Calculated properties

HSE06 predicts that the hexagonal Cu3Sn2Bi (10-10) surface (space group No. 194) (t_film = 10.9 Å) has a calculated band gap of 0.00 eV. HSE06 gives MgGa2TeS6 (space group C2/c) a calculated least direct gap of 2.37 eV, a calculated band gap with spin-orbit coupling of 2.23 eV and a calculated least direct gap with spin-orbit coupling of 2.30 eV. r2SCAN+rVV10 predicts that hexagonal BaP (space group No. 189) has a shear modulus of 18.9 GPa, a Young's modulus of 49.2 GPa, a Poisson ratio of 0.30, a density of 4.23 g/cm³, a hydrostatic bulk modulus of 41.1 GPa and a universal anisotropy index of 0.17. r2SCAN+rVV10 predicts that cubic LaLuAl4 (space group No. 216) has a magnetic moment of 0.00 μB per atom. r2SCAN predicts that orthorhombic In3AlP2As2 (space group No. 38) (uniaxial [001] strain of +1.5%, laterally clamped) has a calculated smallest direct gap of 0.885 eV. MACE-MPA-0 (machine-learned potential) gives cubic MnNi2Li (space group No. 225) a formation energy of -0.04 eV per atom. r2SCAN gives orthorhombic CaAgAu2 (space group No. 59) a unscreened plasma energy of free electrons of 5.66 eV, a least unscreened plasma energy over polarisations of 5.23 eV, a lowest plasmon of 10.11 eV, a plasmonic quality −ε1/ε2 at 633 nm of 1.5, a sunlight absorbed by an opaque piece of 26 % and a daylight through a 10 nm film of 38 %. HSE06 predicts that monoclinic Sr3Ca2YAlSn5O18 (space group No. 4) has a magnetic moment of 0.00 μB per atom.